La4Y2Sb3P (Amm2); r2SCAN meta-GGA; mean distance from P to its 9 nearest neighbours 3.216 Å